Q: What does r2SCAN give for HfVO4 in I41/a?
A: The net spin moment is 0.2 μB/atom.

Task: estimate the r2SCAN result for BaZn5 in Cmcm.
Answer: rms vibrational amplitude of barium along a single axis at T = 298 K 0.107 Å and rms vibrational amplitude of zinc along a single axis at T = 298 K 0.106 Å

Q: What does r2SCAN give for Y4Pt in I-42d?
A: The net spin moment is 0.2 μB/atom.

Q: What does r2SCAN give for Ta2Se3 in P21/m (-0.75% biaxial strain in the (100) plane)?
A: The longest Se–neighbour distance in the first coordination sphere is 3.049 Å and the strain perpendicular to the (100) plane is 0.465 %.